DFT results

At the r2SCAN meta-GGA level, Ni7Co4Fe in P-1, No. 2 shows a site moments (Fe) of 3.06 μB.
According to r2SCAN+rVV10, a hexagonal CdSe (10-10)/hexagonal WS2 (0001) junction has a work of separation of 0.25 J/m², a shortest distance across of 3.32 Å and an interface dipole of 0.16 eV.
At the DFT (PBEsol) level, MnNiBa6 in P-31c, No. 163 (remark: not the ground state) shows a density of states within about 0.4 eV of the Fermi level of 1.178 states/eV per atom, a spin polarisation near the Fermi level of -24.56 %, a shear modulus (Hill average) of 7.12 GPa, a Young's modulus (Hill average) of 17.62 GPa, an elastic constant C11 of 20.48 GPa and an elastic constant C12 of 5.81 GPa.
According to r2SCAN+rVV10, the MoTe2 monolayer/HfTe2 interface has a unrelaxed work of separation of 0.264 J/m², a spacing of 3.76 Å, a work function of the contact of 4.88 eV and a change of vacuum level on adding the sheet of -0.0978 eV.
At the HSE06 hybrid DFT level, Pb5STe4 in R-3m, No. 166 shows a theoretical band gap of 1.05 eV.
At the r2SCAN meta-GGA level, Ni3RhS6 in R3 shows a states at the Fermi level of 0.24 per eV per atom.
At the r2SCAN meta-GGA level, CuLaH4 in P2_1/m, No. 11 shows a quadrupole coupling size (Cu) of 14.0 MHz and a highest NQR line (Cu) of 7.26 MHz.
At the r2SCAN meta-GGA level, Cd3BeTe4 in P-43m shows a density of 5.61 g/cm³, an energy above competing phases of 32 meV/atom and a cohesive energy of 2.52 eV/atom.
According to a dielectric-dependent hybrid+SOC, the K0.5Na0.5NbO3/BaTiO3 interface grown on K0.5Na0.5NbO3(001) has a hole barrier from the first layer into the second of -0.288 eV, a theoretical first layer's gap of 3.067 eV and a theoretical second layer's gap of 3.198 eV.
At the PET-OMat-S (machine-learned potential) level, InScN2 in P-3m1 shows a lowest optical phonon at the zone centre (negative if imaginary) of 108.1 cm⁻¹.
According to HSE06 hybrid DFT, Rb2BrCl4 in P2_1/m, No. 11 has a theoretical band gap of 0.00 eV.
According to LAK, AgAuIn2Sn2 in P-4m2 (remark: doubtful) has a density of states within about 0.4 eV of the Fermi level of 0.323 states/eV per atom.
At the Meep, on r2SCAN level, Hf2Se in P6_3/mmc, No. 194 shows a wire-grid extinction ratio at 365 nm of 29.9 dB and a wire-grid transmittance at 365 nm of 65 %.
According to DFT (PBEsol), PtScC2 in P4/nmm, No. 129 has a volume of 12.1 Å³ per atom.
According to r2SCAN meta-GGA, ErTaO4 in P2/c (at 600 K) has a lattice thermal conductivity (a) of 3.9 W/(m K), a lattice thermal conductivity (b) of 2.5 W/(m K) and a lattice thermal conductivity (c) of 3.8 W/(m K).
According to PET-OMat-S (machine-learned potential), AlGa2BP4 in P-42m, No. 111 has a formation energy of -0.33 eV per atom.
At the r2SCAN+rVV10 level, Cd2TlCs3Br8 in P-3m1, No. 164 shows a nearest neighbours (Cd–Br) of 2.52 Å, a nearest neighbours (Tl–Br) of 3.11 Å and a nearest neighbours (Cs–Br) of 3.43 Å.
At the r2SCAN meta-GGA level, Fe4NbTi in P-3m1, No. 164 shows an elastic constant (C11) of 296 GPa, an elastic constant (C12) of 93.9 GPa, an elastic constant (C13) of 80.8 GPa, an elastic constant (C33) of 285 GPa, an elastic constant (C44) of 75.7 GPa and an elastic constant (C14) of 1.0 GPa.
According to MACE-MPA-0+D3(BJ) (machine-learned potential), a nanosheet of ThLi2Br6 in P-31m, No. 162 (1L) has a cleavage energy of 0.20 J/m².
At the r2SCAN+rVV10 level, Sc3InS6 in R3 shows a shear modulus of 35 GPa and a Young's modulus of 92 GPa.
At the r2SCAN with HSE06 band edges level, a missing Sn atom (v_Sn) in Sn2ZnO5 in Cmcm, No. 63 (remark: further charges may be stable) shows a transition level above valence band (-1/-2) of 1.94 eV, a transition level below conduction band (-1/-2) of 0.80 eV, a transition level above valence band (-2/-3) of 2.01 eV, a transition level below conduction band (-2/-3) of 0.73 eV, a transition level above valence band (-3/-4) of 2.70 eV and a transition level below conduction band (-3/-4) of 0.04 eV.
According to r2SCAN+rVV10, VOSe in P3m1, No. 156 has an absorption of a small sphere in water (400 to 700 nm) of 16 μm²/μm³ and an absorption of a small sphere in water (700 to 1350 nm) of 6.2 μm²/μm³.
According to HSE06 hybrid DFT, F on the Se site (F_Se) in monoclinic As2Se3 in P2_1/c, No. 14 (4e Wyckoff site, (x, y, z) = (0.13, 0.62, 0.6)) has an emission width at 300 K (hole capture at charge 0) of 0.41 eV.
According to r2SCAN meta-GGA, PdMnSb6 in C2/m, No. 12 has a bulk modulus of 52 GPa.